Q: What does r2SCAN meta-GGA give for ZrCu₃S₄ (P4̄3m, no. 215) (-0.5% (001) biaxial strain)?
A: The atomic volume is 21.1 A^3/atom.

Task: estimate the rev-vdW-DF2 result for ZnS₂C₂Se₆F₆ (R3̄, no. 148).
Answer: atomic volume 20.0 A^3/atom